DFT results

* Cs₂CuMnS₄ (Fddd, No. 70): r2SCAN+rVV10 electron mass (along b) 0.66 m_e, electron mass (along a) 2.0 m_e, electron mass (along c) 3.0 m_e
* C₁₀H₂₁NO₇ (P2₁, No. 4): r2SCAN+rVV10 electron mass (along c) 2.4 m_e, electron mass (along b) 27 m_e
* ordered Mg₀.₅Hg₀.₅Se (P4̄m2, No. 115): r2SCAN+rVV10 electron mass (in the ab plane) 0.12 m_e, electron mass (along c) 0.15 m_e
* Rb₂HfGe₃O₉ (P6₃/m, No. 176): DFT-r2SCAN electron mass (in the ab plane) 0.48 m_e, electron mass (along c) 0.40 m_e